DFT results

crystal & symmetry & case & theory & remark & result & experiment \\
\hline
ordered Ag$_2$FeSnSe$_{3.5}$S$_{0.5}$ & Pm & under an applied pressure of 2 GPa & PBEsol+DMFT & - & largest lasting moment of a d shell in the paramagnet 3.278 μB; largest instantaneous moment of a d shell 3.358 μB & - \\
Na$_3$SbO$_3$ & I$\bar{4}$3m & - & r2SCAN meta-GGA & signs depend on the cell's orientation & ions' part of the Pockels coefficient (r41) 0.30 pm/V & - \\
MnCa$_2$SbO$_6$ & C2/m & +3.6% [001]/[010] shear strain & r2SCAN meta-GGA & not the ground state & mean electron mass 1.28 electron masses & - \\
In6NPAs4 & C2 & neutral As vacancy (site 2 of 4), 36-atom cell, from the pure elements & r2SCAN meta-GGA & - & defect formation energy 2.61 eV & - \\
Si3S7 & P21/c & - & r2SCAN+rVV10 & - & energy of formation -0.63 eV per atom & - \\
RuAgRbCl$_6$ & C2 & - & r2SCAN+rVV10 & - & mean Bader charge (Rb) 0.89 e; mean Bader charge (Ag) 0.66 e; mean Bader charge (Ru) 1.41 e; mean Bader charge (Cl) -0.49 e & - \\
KIn$_3$Cr$_2$O$_{14}$H$_6$ & R$\bar{3}$m & - & r2SCAN shifted to the HSE06 gap & - & refractive index at 589 nm (across c) 1.91; refractive index at 589 nm (along c) 1.95 & - \\
ordered BaTe$_{0.5}$Se$_{1.5}$ & Immm & - & r2SCAN + SOC & The undoped crystal's own electrons and holes change the coefficient by 10 μV/K or more up to 10²¹ per cm³ at 300 K, up to 10²¹ at 600 K and up to 10²¹ at 900 K, and the second set's often at heavier doping and lower temperature too. Those values, of which some even have their sign reversed, hang on the overlap, and on giving electrons and holes the same relaxation time. r2SCAN can close a real gap. HSE06 gives these bands no gap & undoped conductivity over relaxation time (a, 300 K) 56 ×10¹⁸ per Ω m s; undoped conductivity over relaxation time (a, 600 K) 55 ×10¹⁸ per Ω m s; undoped conductivity over relaxation time (a, 900 K) 54 ×10¹⁸ per Ω m s; undoped conductivity over relaxation time (b, 300 K) 720 ×10¹⁸ per Ω m s; undoped conductivity over relaxation time (b, 600 K) 740 ×10¹⁸ per Ω m s; undoped conductivity over relaxation time (b, 900 K) 740 ×10¹⁸ per Ω m s & - \\
Ti$_2$Co$_3$YN$_4$ & C2/m & - & r2SCAN meta-GGA & the magnetic order is undecided & net moment 0.49 μB per atom & - \\
V$_2$NbBa$_3$O$_9$ & Cm & - & r2SCAN+U & - & electrons per atom (filled shells, O 2p) 5.1; band centre from the valence band top (filled shells, O 2p) -3.49 eV & - \\
CuMo$_4$ & I4/m & in the unit cell of Mo$_4$Ag & r2SCAN meta-GGA & - & calculated band gap 0.00 eV & - \\
FeTaO4 & Cmm2 & - & r2SCAN+U & - & net moment 0.28 μB per atom & - \\
Cr$_4$MoHf & F$\bar{4}$3m & - & r2SCAN meta-GGA & metallic, and in good metals electrons carry most of the heat & bulk over shear modulus 3.29; longitudinal sound speed 5.86 km/s; transverse sound speed 2.72 km/s; mean sound speed 3.07 km/s; Debye temperature 381 K; minimum lattice thermal conductivity 1.1 W/(m K) & - \\
ZrPdCuSi2 & I-4m2 & - & r2SCAN meta-GGA & - & interband ε2 (0.5 eV) 79; interband ε2 (0.75 eV) 37; interband ε2 (1 eV) 19; interband ε2 (1.25 eV) 17; interband ε2 (1.5 eV) 18; interband ε2 (2 eV) 21 & - \\
MgBaC$_2$O$_6$ & R$\bar{3}$ & in the unit cell of SrMgC$_2$O$_6$ & r2SCAN meta-GGA & - & lowest optical phonon at the zone centre (negative if imaginary) 60.22 cm⁻¹; mean electronic relative permittivity 2.750; long-wavelength refractive index (mean over directions) 1.658; birefringence (extraordinary less ordinary index) -0.175 & unstrained MgBaC2O6 (norsethite, R32): refractive index 1.693 (powder, at 589 nm, in the basal plane, first of two ordinary indices reported) \\
Sn$_2$Zr$_2$Hf$_3$ & C2/m & - & r2SCAN meta-GGA & - & interband ε2 (0.5 eV) 64; interband ε2 (0.75 eV) 48; interband ε2 (1 eV) 37; interband ε2 (1.25 eV) 27; interband ε2 (1.5 eV) 25; interband ε2 (2 eV) 20 & - \\
Sn$_2$Zr$_3$Se$_8$ & C2/m & selenium-site vacancy, Wyckoff 4i, x = 0.38, y = 0, z = 0.56, growth conditions giving the defect its lowest formation energy & r2SCAN+rVV10 with HSE06 band edges & further charges may be stable & formation energy with Fermi level at valence band top (charge +2) 0.26 eV; formation energy with Fermi level at valence band top (charge +1) 1.15 eV; formation energy with Fermi level at valence band top (charge 0) 2.04 eV & - \\
MnLi$_2$N$_2$ & P$\bar{3}$m1 & - & r2SCAN meta-GGA & - & volume 8.2 Å³ per atom & - \\
Al$_5$CuTe$_8$ & P$\bar{4}$2m & - & r2SCAN+rVV10 & - & energy above hull 8 meV/atom; cohesive energy 3.55 eV/atom; density 4.80 g/cm³; formation energy with spin-orbit coupling -0.473 eV/atom & - \\
Ta2Fe3Pt4 & C2/m & - & r2SCAN meta-GGA & - & elastic constant (C44) 125 GPa; elastic constant (C55) 80.7 GPa; elastic constant (C66) 132 GPa; elastic constant (C15) -0.3 GPa; elastic constant (C25) 6.1 GPa; elastic constant (C35) -38.2 GPa & - \\
Zr$_2$ZnNaF$_{11}$ & C2/m & neutral zinc-site vacancy, Zn-rich limit & r2SCAN meta-GGA & - & unrelaxed formation energy 11.16 eV & - \\
PdSc & Pnma & - & r2SCAN meta-GGA & - & states at the Fermi level 0.57 per eV per atom & - \\
ordered WMnFeGa$_{0.5}$Al$_{0.5}$ & P$\bar{4}$m2 & - & r2SCAN + SOC & - & orbital moments (spins along c, Fe) 0.093 μB; orbital moments (spins along a, Fe) 0.069 μB & - \\
Bi2Sb2S3Te3 & - & neutral Bi-on-Te antisite (next to 2 Bi and 1 Sb) in a sheet, 20-atom cell, from the pure elements & optB88-vdW & doubtful: it includes the strain energy of another functional's geometry & defect formation energy 1.12 eV & - \\